| compound | space group | theory | remark | result |
|---|---|---|---|---|
| C4H14I2CoN2O6 | #14 | WC | another spin order may be lower | total magnetic moment 3.00 μB per formula unit |
| AlYO3 perovskite | - | r2SCAN+rVV10 | - | total magnetic moment per formula unit 0.00 Bohr magnetons |
| NaHfReH6 | F-43m | DFT (r2SCAN) | - | total spin moment 0.00 μB/formula unit |
| NiCoFeV | #47 | PBEsol+SOC | doubtful | total magnetic moment per formula unit 1.76 μB |
| Y2Fe3Ga3Se12 | P63 | DFT (r2SCAN) | the magnetic order is undecided | magnetic moment per formula unit 5.0 μB |
| PbMn2BaGe | #63 | DFT (PBEsol) | not the ground state | total magnetic moment per formula unit 6.56 Bohr magnetons |
| BiPbNaF6 | #143 | DFT (r2SCAN) | - | total spin moment 0.00 μB/formula unit |
| InBa2RbS4 | #40 | DFT (r2SCAN) | - | total spin moment 0.00 μB per formula unit |
| Ni7Fe | #225 | DFT (r2SCAN) | - | magnetic moment 7.98 μB per formula unit |
| TaNb2O6 | P42/mnm | hybrid DFT (HSE06) | - | net magnetic moment 1.00 μB per formula unit |
| HgMnSSe | Cm | N12 | another spin order may be lower | magnetic moment per formula unit 5.00 μB |
| AlMnBi2O6 | #87 | DFT-LDA | another spin order may be lower | magnetic moment per formula unit 3.89 μB |
| Cu2GeTeS2 | #9 | hybrid DFT (HSE06) | - | total spin moment 0.00 μB per formula unit |
| Re3W2O2N8H5 | #1 | r2SCAN+rVV10 | - | total magnetic moment per formula unit 0.00 Bohr magnetons |
| CuAu2Co | #12 | DFT (PBEsol) | another spin order may be lower | net moment per formula unit 1.72 μB |
| V2CaO4 | #70 | r2SCAN+U | - | magnetic moment 0.00 μB/formula unit |
| FeSi-type MnSi | - | rSCAN | - | total magnetization 2.02 μB per formula unit |
| VSrBaO4 | #9 | r2SCAN+U | the magnetic order is undecided | magnetic moment 0.00 μB per formula unit |
| Ta3SrO4 | #57 | DFT (r2SCAN) | - | total magnetic moment 0.00 μB/formula unit |
| FeSrSbO5 | #2 | r2SCAN+U | - | total spin moment per formula unit 0.00 μB |
| AlFeBi2O6 | #146 | B3LYP | other calculations of this phase find no net moment | magnetic moment 5.0 μB per formula unit |
| Al2Cr3Ta5C6 | #156 | DFT (PBEsol) | another spin order may be lower | magnetic moment per formula unit 4.62 μB |
| RbIrF6 | R-3m | DFT (r2SCAN) | - | total spin moment 0.00 μB per formula unit |
| Ti2CrN3 | Immm | optB86b-vdW | - | net moment 1.85 μB/formula unit |
| In2Zn3S6 | #146 | r2SCAN+rVV10 | - | net moment 0.00 μB/formula unit |
| Ca3K2Ge8 | #6 | DFT (r2SCAN) | - | total magnetic moment 0.00 μB per formula unit |
| PtSr4As2 | #122 | hybrid DFT (HSE06) | - | total magnetic moment per formula unit 0.00 Bohr magnetons |
| V3ScO9 | #15 | DFT (r2SCAN) | - | total magnetic moment per formula unit 0.00 μB |
| LN-type SnZnO3 | - | r2SCAN+rVV10 | - | total magnetic moment 0.00 μB per formula unit |
| Bi9I2 | #11 | r2SCAN+rVV10 | - | magnetic moment 0.00 μB per formula unit |
| SnIr2Mn | #225 | MS-PBEl | another spin order may be lower | magnetic moment per formula unit 4.97 μB |
| Nb2CrAl2Li5O10 | #166 | DFT (r2SCAN) | - | net moment 0.00 μB/formula unit |